DFT results

r²SCAN gives the CoNi2OsRh2IrPt3(1 0 5) surface in P4mm, No. 99 (slab: large) a DFT-r2SCAN adsorption energy of atomic nitrogen of -1.16 eV, a DFT-r2SCAN adsorption energy of atomic oxygen of -0.38 eV and a r²SCAN adsorption energy difference ΔE_N* − ΔE_O* of -0.78 eV.